At the r²SCAN level, ZrMgP2 in No. 166 shows a reflectance dip wavelength of 440 nm and a reflectivity at the dip wavelength of 28 %.

According to r²SCAN, IrMnZr2 in No. 123 has a reflectance dip wavelength of 400 nm and a reflectivity at the dip wavelength of 43 %.

According to r²SCAN, Ag3In in Pmmn has a reflectance dip wavelength of 520 nm and a reflectivity at the dip wavelength of 52 %.

According to r²SCAN, CrBaS2 in No. 129 has a reflectance dip wavelength of 720 nm and a reflectivity at the dip wavelength of 14 %.